Calculated properties

NbWS4 (space group Pm, #6) was studied in r2SCAN+rVV10, where its strain ε of the layer when freed from the bulk equals 0.0 %, its centre-to-centre layer separation in the crystal equals 6.07 Å and its shortest interlayer contact equals 3.50 Å.